DFT results

r2SCAN+rVV10 and r2SCAN run on Cs2Sn(NH2)6 [P-3] finished: strongest infrared line = 629 cm-1, strongest infrared line's intensity = 1203 km/mol, total infrared intensity = 4156 km/mol, highest polar longitudinal frequency = 3512 cm-1
r2SCAN+rVV10 run on ZrS3(001) (P21/m) on top of CaMg2As2(0001) (P-3m1) finished: work of separation = 0.65 J/m², shortest distance across = 2.60 Å, interface dipole = 1.09 eV
r2SCAN + spin-orbit coupling run on Ba3Si4 [P42/mnm] (remark: The undoped crystal's own electrons and holes change the coefficient by 10 μV/K or more up to 10¹⁹ per cm³ at 300 K, up to 10²⁰ at 600 K and up to 10²¹ at 900 K, and the second set's often at heavier doping and lower temperature too. Those values, of which some even have their sign reversed, hang on the gap, and on giving electrons and holes the same relaxation time. r2SCAN usually makes a gap too narrow. HSE06 gives these bands a gap of 0.33 eV) finished: undoped Seebeck coefficient with scattering by density of states (300 K) = -216 μV/K, undoped Seebeck coefficient with scattering by density of states (600 K) = -142 μV/K, undoped Seebeck coefficient with scattering by density of states (900 K) = -117 μV/K
BEEF-vdW run on Ru2CoPtAl4 [Cmmm], neutral antisite platinum on the ruthenium sublattice, 32-atom supercell, referenced to the pure elements (remark: doubtful: it includes the strain energy of another functional's geometry) finished: defect formation energy = -0.80 eV